DFT (r2SCAN) predicts that SrZn4Si2 in Cmmm has a plasma frequency of 5.39 eV, a rms Fermi velocity of 9.39 ×10⁵ m/s, a resistivity times mean free path of 16.8 ×10⁻¹⁶ Ω m², a lowest plasma frequency of 4.78 eV, a highest plasma frequency of 5.80 eV and a resistivity times mean free path along best axis of 15.6 ×10⁻¹⁶ Ω m².
DFT (r2SCAN) predicts that monoclinic V2O3(SeO3)2 in P21/c has a formation energy of -1.67 eV per atom.
DFT (r2SCAN) predicts that orthorhombic DyPd2Ga in Pnma has an interband ε2 (3 eV) of 12 and an interband ε2 (5 eV) of 5.6.
r2SCAN+rVV10 gives C8H8N4S in P-1 a mean electron effective mass of 7.60 electron masses.
DFT (r2SCAN) predicts that Na5CoO2S in P4/mmm has a log moment slope with log volume of 0.10 and a hydrostatic bulk modulus of 40.0 GPa.
DFT (r2SCAN) gives monoclinic Hf2Ti3P2 in C2/m a states at the Fermi level of 0.65 per eV per atom.
DFT (r2SCAN) predicts that Sc6AsS3 in P21/m has a plasma frequency of 1.68 eV, a rms Fermi velocity of 1.91 ×10⁵ m/s, a resistivity times mean free path of 35.4 ×10⁻¹⁶ Ω m², a lowest plasma frequency of 1.54 eV, a highest plasma frequency of 1.83 eV and a resistivity times mean free path along best axis of 32.8 ×10⁻¹⁶ Ω m².
r2SCAN+rVV10 predicts that tetragonal Ba2MnS4 in I4/mmm has a reflectance (450 nm) of 35 %, a reflectance (550 nm) of 27 %, a reflectance (633 nm) of 25 % and a reflectance (650 nm) of 25 %.